| compound | symmetry | theory | result |
|---|---|---|---|
| Pb3SbCl3 | P21/m | r2SCAN+rVV10 | cell volume 452.6 Å³; number of formula units Z 2 |
| Pb6Se5 | C2/m | MACE-MPA-0 (machine-learned potential) | cell volume V 679.8 Å³; number of formula units Z 2 |